[DFT-PBEsol] Mo2 Pt1 Ta1 (space group Ama2): wavenumber of the lowest-lying optical phonon at the Brillouin zone centre (negative if imaginary) = 73.81 cm^-1
[PET-OMat-S (machine-learned potential)] Sr2IrNi2 (space group Immm): wavenumber of the lowest-lying optical phonon at the Brillouin zone centre (negative if imaginary) = 81.64 cm^-1
[optB88-vdW] F6 Rb2 Rh1 Tl1 (space group Fm-3m): wavenumber of the lowest-lying optical phonon at the Brillouin zone centre (negative if imaginary) = -76.73 cm^-1
[PET-OMat-S+D3(BJ) (machine-learned potential)] PtSeSO8 (space group Cm), +1.6% biaxial strain in the (010) plane, other dimensions held: wavenumber of the lowest-lying optical phonon at the Brillouin zone centre (negative if imaginary) = 40.57 cm^-1
[DFT-PBEsol] Al1 Cu1 Mg2 Te4 (space group I-42m): wavenumber of the lowest-lying optical phonon at the Brillouin zone centre (negative if imaginary) = 50.18 cm^-1
[DFT-r2SCAN] F2 O1 Sc2 Se1 (space group R-3m): wavenumber of the lowest-lying optical phonon at the Brillouin zone centre (negative if imaginary) = 84.11 cm^-1, mean clamped-ion dielectric constant = 5.953, direction-averaged n(0) = 2.440, optical anisotropy Δn (n_e − n_o) = -0.088
[PET-MAD-S 1.6 (machine-learned potential)] Cd3 Hg2 S4 Te1 (space group Imm2), -1.5% biaxial strain in the (100) plane: wavenumber of the lowest-lying optical phonon at the Brillouin zone centre (negative if imaginary) = 19.78 cm^-1
[PET-OMat-S (machine-learned potential)] Sc4SnAsTe2 (space group P2/m): wavenumber of the lowest-lying optical phonon at the Brillouin zone centre (negative if imaginary) = 61.92 cm^-1
[DFT-HSE06] La2NiN2 (space group I4/mmm): wavenumber of the lowest-lying optical phonon at the Brillouin zone centre (negative if imaginary) = 106.3 cm^-1
[DFT (LDA)] F1 I2 Y1 (space group P6₃/mmc): wavenumber of the lowest-lying optical phonon at the Brillouin zone centre (negative if imaginary) = 16.98 cm^-1
[DFT-PBEsol] Ag1 Ge2 Pd1 Y1 (space group I-4m2): wavenumber of the lowest-lying optical phonon at the Brillouin zone centre (negative if imaginary) = 86.51 cm^-1
[PET-OMAD-S (machine-learned potential)] Pd4 Ti1 W1 (space group P4/mmm): wavenumber of the lowest-lying optical phonon at the Brillouin zone centre (negative if imaginary) = 66.23 cm^-1
[r2SCAN+D3(BJ)-ATM] FrInSe2 (space group R-3m): wavenumber of the lowest-lying optical phonon at the Brillouin zone centre (negative if imaginary) = 43.95 cm^-1, mean clamped-ion dielectric constant = 6.430, direction-averaged n(0) = 2.536
[SevenNet-0 (machine-learned potential)] Ag4 Pd1 Pt1 (space group Pmmm): wavenumber of the lowest-lying optical phonon at the Brillouin zone centre (negative if imaginary) = 30.65 cm^-1
[PET-OMAD-S (machine-learned potential)] C5 Si2 Ta2 Ti1 (space group P3m1): wavenumber of the lowest-lying optical phonon at the Brillouin zone centre (negative if imaginary) = 61.57 cm^-1
[DFT-PBEsol] Si2 Ta3 Zr1 (space group Fmm2): wavenumber of the lowest-lying optical phonon at the Brillouin zone centre (negative if imaginary) = 105.3 cm^-1, λ = 0.425, electron mean free path at 300 K = 4.636 nm
[vdW-DF2] Ag3 Pt1 (space group Pm-3m), at 8 GPa: wavenumber of the lowest-lying optical phonon at the Brillouin zone centre (negative if imaginary) = 107.9 cm^-1
[DFT-r2SCAN] Al4N3P (space group P-43m), +2.25% biaxial strain in the (001) plane: wavenumber of the lowest-lying optical phonon at the Brillouin zone centre (negative if imaginary) = 247.3 cm^-1, mean phonon thermal conductivity κ_ph at a temperature of 300 K = 59.06 W/m-K, 300 K lattice thermal conductivity (LTC) transverse to the c axis = 60.26 W/m-K, c-axis component of the lattice thermal conductivity tensor at 300 K = 56.68 W/m-K, mean phonon thermal conductivity κ_ph at 300 K, excluding phonon-isotope scattering = 59.08 W/m-K
[DFT-HSE06] Ag2 Ca1 Mg2 (space group I4/mmm): wavenumber of the lowest-lying optical phonon at the Brillouin zone centre (negative if imaginary) = 78.45 cm^-1
[PET-OMat-S (machine-learned potential)] Ba2 Mn1 O3 (space group Immm): wavenumber of the lowest-lying optical phonon at the Brillouin zone centre (negative if imaginary) = 90.11 cm^-1
[PET-OMat-S (machine-learned potential)] Mg2 Mn2 Se1 Te3 (space group P-4m2), on the lattice of Mg2Zn2SeTe3: wavenumber of the lowest-lying optical phonon at the Brillouin zone centre (negative if imaginary) = 37.26 cm^-1
[PET-OMAD-S (machine-learned potential)] Ti4InC2As (space group P-6m2): wavenumber of the lowest-lying optical phonon at the Brillouin zone centre (negative if imaginary) = 75.89 cm^-1
[DFT-HSE06] Ge1 Mo1 N4 Na2 (space group I-4): wavenumber of the lowest-lying optical phonon at the Brillouin zone centre (negative if imaginary) = 126.1 cm^-1
[PET-OMat-S (machine-learned potential)] Ba2 Nb1 S2 Se2 (space group I4/mmm): wavenumber of the lowest-lying optical phonon at the Brillouin zone centre (negative if imaginary) = 54.50 cm^-1
[rVV10] Hf1 S5 Te1 Ti1 Zr1 (space group P1): wavenumber of the lowest-lying optical phonon at the Brillouin zone centre (negative if imaginary) = 56.87 cm^-1
[DFT-PBEsol] Ca1 Pd1 Zn6 (space group P4/mmm): wavenumber of the lowest-lying optical phonon at the Brillouin zone centre (negative if imaginary) = 29.25 cm^-1
[DFT-PBEsol] Bi1 Ga1 O6 W1 (space group P312) (remark: doubtful: two programs disagree under PBEsol): wavenumber of the lowest-lying optical phonon at the Brillouin zone centre (negative if imaginary) = -58.25 cm^-1
[DFT-r2SCAN] Pd12 Ta1 (space group Im-3): wavenumber of the lowest-lying optical phonon at the Brillouin zone centre (negative if imaginary) = 63.97 cm^-1
[DFT-PBEsol] Au1 Ni1 Rh4 (space group P4/mmm): wavenumber of the lowest-lying optical phonon at the Brillouin zone centre (negative if imaginary) = 79.01 cm^-1
[SevenNet-l3i5 (machine-learned potential)] Au1 In1 Sb1 (space group P3m1): wavenumber of the lowest-lying optical phonon at the Brillouin zone centre (negative if imaginary) = 75.99 cm^-1
[DFT-r2SCAN] hcp Ru (space group P63/mmc) (remark: doubtful: the k-mesh, or the interpolation on it, may be too coarse): wavenumber of the lowest-lying optical phonon at the Brillouin zone centre (negative if imaginary) = 197.3 cm^-1
[PET-OMat-S (machine-learned potential)] Ag4 Pb2 S2 Se1 Te3 (space group P1): wavenumber of the lowest-lying optical phonon at the Brillouin zone centre (negative if imaginary) = 21.25 cm^-1